[r²SCAN] barium disilicide (BaSi2) [P6/mmm]: reflectance (450 nm) = 32 %, reflectance (550 nm) = 34 %, reflectance (633 nm) = 54 %, reflectance (650 nm) = 55 %
[r²SCAN] Zr5Ru4Rh [P4/mmm]: reflectance (450 nm) = 46 %, reflectance (550 nm) = 47 %, reflectance (633 nm) = 52 %, reflectance (650 nm) = 53 %
[r²SCAN] Sn3P4 [C2/m]: reflectance (450 nm) = 51 %, reflectance (550 nm) = 52 %, reflectance (633 nm) = 50 %, reflectance (650 nm) = 49 %
[r²SCAN] SnTaS2 [P63/mmc]: reflectance (450 nm) = 36 %, reflectance (550 nm) = 41 %, reflectance (633 nm) = 49 %, reflectance (650 nm) = 52 %
[r²SCAN] CaIn5Ga [P4/mmm]: reflectance (450 nm) = 74 %, reflectance (550 nm) = 72 %, reflectance (633 nm) = 75 %, reflectance (650 nm) = 75 %
[r²SCAN] Y5Hf3N8 [R-3m]: reflectance (450 nm) = 12 %, reflectance (550 nm) = 6 %, reflectance (633 nm) = 74 %, reflectance (650 nm) = 78 %
[r²SCAN] BaSrSnGe [Amm2]: reflectance (450 nm) = 45 %, reflectance (550 nm) = 42 %, reflectance (633 nm) = 43 %, reflectance (650 nm) = 42 %
[r²SCAN] Pd6AuAl2 [Fmmm]: reflectance (450 nm) = 52 %, reflectance (550 nm) = 58 %, reflectance (633 nm) = 62 %, reflectance (650 nm) = 63 %